{"compound": "CrB-type YGe", "space_group": "Cmcm", "system": "(111) surface", "method": "r2SCAN", "E_ad (intact H2, r2SCAN) [eV]": -0.22}
{"compound": "Ni5InAl4", "space_group": "No. 123", "system": "(110) slab", "method": "r2SCAN", "E_ad (intact H2, r2SCAN) [eV]": -0.06}